Crystal  Space group  Method  Result
FeIrCuZn  F4̄3m  PET-OMat-S (machine-learned potential)  unit cell volume 211.7 Å³; number of atoms in the cell 16; volume per atom 13.23 Å³
Y3IrI3  P21/m  r²SCAN+rVV10  unit cell volume 445.2 Å³; number of atoms in the cell 14; volume per atom 31.80 Å³
Ge₂Sc₂S₂Te₃  Cm  GGA-PBE  volume of the conventional unit cell 477.1 Å³; number of formula units Z 2
Ga₄AlSb₅  Imm2  PET-OMAD-S (machine-learned potential)  unit cell volume 572.7 Å³; number of formula units Z 2
IrTeSe  P3m1  optB86b-vdW  cell volume V (Z = 1) 66.36 Å³; volume per atom 22.12 Å³
Cu₂GeI₄  P3̄m1  r²SCAN  unit-cell volume (7 atoms) 222.7 Å³
Ba5P2OSe  P4/mmm  MACE-MPA-0 (machine-learned potential)  unit-cell volume 308.3 Å³; number of formula units Z 1
YVO4  I41/amd  PET-OMAD-S+D3(BJ) (machine-learned potential)  unit cell volume (Z = 4) 310.2 Å³
cubic germanium(II) telluride  Fm3̄m  CHGNet 0.3.0 (machine-learned potential)  cell volume 217.3 Å³; number of atoms in the cell 8
PtNiGeSi  P21  PET-OMat-S (machine-learned potential)  unit cell volume (Z = 2) 115.3 Å³; volume per atom 14.42 Å³
YAlSe₃  P2₁/c  r²SCAN+rVV10  unit cell volume 1063 Å³; number of atoms in the cell 40
SrPd₃Li₂  P6/mmm  GGA-PBEsol  conventional cell volume (6 atoms) 103.2 Å³